{"compound": "Pa₃AgN₄S₂", "space_group": "R3m", "method": "r²SCAN", "formation energy [eV atom⁻¹]": -1.79}
{"compound": "Ba2ZnB2S6", "space_group": "C2/m", "method": "r²SCAN shifted to the HSE06 gap", "theoretical absorption edge offset above Eg [eV]": 0.55, "threshold energy for direct absorption of 10 per micrometer [eV]": 3.63, "direct absorption coefficient at 589 nm [per μm]": 0.0057, "theoretical maximum power conversion efficiency of a 0.5 μm thick solar cell from direct absorption [%]": 8.3}
{"compound": "Na3Y2PuS6", "space_group": "C2/m", "method": "r²SCAN", "volume magnetization μ0M [T]": 0.21}
{"compound": "SnCa₄P", "space_group": "P4/mmm", "method": "HSE06", "remark": "doubtful: it includes the strain energy of another functional's geometry", "formation energy [eV atom⁻¹]": -0.79}
{"compound": "AuAsO₄", "space_group": "Cc", "method": "r²SCAN+rVV10 shifted to the HSE06 gap", "n∞": 2.02, "high-frequency relative permittivity": 4.08, "real refractive index (589 nm)": 2.09, "long-wavelength Δn": 0.437, "birefringence value (Δn) at λ = 589 nm": 0.502, "Abbe's number": 19}
{"compound": "RuNiV₂", "space_group": "P4/mmm", "method": "r²SCAN + SOC", "V orbital moment for magnetization along the c axis [μ_B]": -0.004, "V orbital moment for magnetization along the a axis [μ_B]": -0.001, "Ni orbital moment for magnetization along the a axis [μ_B]": 0.014}
{"compound": "Co₆Mn₅As", "space_group": "Immm", "method": "r²SCAN", "remark": "metallic, and in good metals electrons carry most of the heat", "B/G ratio": 1.78, "longitudinal elastic wave velocity (vl) [km s⁻¹]": 6.52, "vt [km s⁻¹]": 3.70, "average sound speed v_avg [km s⁻¹]": 4.11, "Debye temperature [K]": 541, "κ_min [W/(m·K)]": 1.5}
{"compound": "Pt₅Co₂Fe", "space_group": "Pbam", "method": "r²SCAN", "electric field gradient Vzz at Fe [×10²¹ V/m²]": -1.64, "electric field gradient Vzz at Co [×10²¹ V/m²]": -3.65, "asymmetry parameter of the electric field gradient at Co": 0.01, "abs(CQ) for Co [MHz]": 37.1, "maximum cobalt nuclear quadrupole resonance (NQR) frequency [MHz]": 7.94}